Calculated properties

D019 MoIr₃, Be replacing Ir (Be_{Ir}), 1 of 18 replaced by PBEsol → density of states within about 0.4 eV of the Fermi level 0.624 states/eV per atom
Pt5GaAs (space group P4/mmm), neutral As vacancy, 28-atom cell by r2SCAN → density of states within about 0.4 eV of the Fermi level 0.539 states/eV per atom
La₂PAs (space group R3̄m) by BEEF-vdW → density of states within about 0.4 eV of the Fermi level 0.185 states/eV per atom
Zr₄SnS₈ (space group R3̄m), Bi replacing Zr (Bi_{Zr}) (site 1 of 2), 1 of 8 replaced by HSE06 → density of states within about 0.4 eV of the Fermi level 0.300 states/eV per atom